DFT results

With PBEsol+DMFT, we obtain for a (110)-oriented Mn2VNb surface [P4/mmm] (6.2 Å thick) a largest lasting moment of a d shell in the paramagnet of 0.853 μB, a largest instantaneous moment of a d shell of 2.215 μB and a mass enhancement of the quasiparticles of 1.662. With PBEsol+DMFT, we obtain for Ni4N [Pm-3m] (-2.4% biaxial strain in the (001) plane) a largest lasting moment of a d shell in the paramagnet of 0.777 μB and a largest instantaneous moment of a d shell of 1.066 μB. Calculations on a (11-20)-oriented RuTaGe surface [P-6m2] (4.3 Å thick) with PBEsol+DMFT yield a largest lasting moment of a d shell in the paramagnet of 0.083 μB, a largest instantaneous moment of a d shell of 1.530 μB and a mass enhancement of the quasiparticles of 1.083. With PBEsol+DMFT, we obtain for MoW4Si10 [C2/m] a largest lasting moment of a d shell in the paramagnet of 0.000 μB, a largest instantaneous moment of a d shell of 1.664 μB and a mass enhancement of the quasiparticles of 1.009.